We ran r2SCAN on ZrRhSb (#216) (at 300 K) and found that its cubic forces at classical thermal displacements percent of harmonic is 13, its four phonon percent of heat carrying phonons scattering is 6 and its tunnelling percent of conductivity is 0.00. We ran HSE06 on CsNbS4 (#15) and found that its theoretical band gap is 1.68 eV. We ran PBEsol on defect chalcopyrite HgIn2Te4 and found that its electron effective mass is 0.05 electron masses. When Cu2NpBr6 (#14) is calculated with r²SCAN+rVV10, the density is 5.38 g/cm³. We ran r²SCAN+rVV10 on the Cu(001)/CoSi2(111) interface and found that its work of separation is 3.19 J/m², its work of adhesion (at most twice the metal's surface energy) is 3.19 J/m², its contact angle is 55 degrees and its spacing is 1.74 Å. When RbNaTeCl6 (#149) (-3.6% uniaxial strain along [1-100]) is calculated with vdW-DF-cx, the theoretical band gap is 3.14 eV. When positive charge carriers (holes) in Bi2O2S (#58) is calculated with HSE06 + SOC, the Seebeck coefficient at 300 K (doping 1e+18 per cm³) is 584 μV/K, the Seebeck coefficient at 300 K (doping 1e+19 per cm³) is 386 μV/K, the Seebeck coefficient at 300 K (doping 1e+20 per cm³) is 192 μV/K and the Seebeck coefficient at 300 K (doping 1e+21 per cm³) is 99 μV/K. When Hf8In (#139) is calculated with r2SCAN, the electrons outside the atoms per formula unit is 0.14. We ran r2SCAN on Ba2CaIr3O12 (#12) and found that its volume is 13.9 Å³ per atom. When a (001)-oriented surface of Rb2PdH2 (#139) (6.3 Å film) is calculated with r2SCAN, the surface energy is 0.11 J/m². When Zr2B (#12) is calculated with r2SCAN, the formation energy is -0.47 eV per atom. We ran r2SCAN on ScMgGaAl (#47) and found that its plasma frequency is 5.15 eV, its rms Fermi velocity is 8.14 ×10⁵ m/s, its resistivity times mean free path is 15.8 ×10⁻¹⁶ Ω m², its lowest plasma frequency is 5.11 eV, its highest plasma frequency is 5.20 eV and its resistivity times mean free path along best axis is 15.2 ×10⁻¹⁶ Ω m².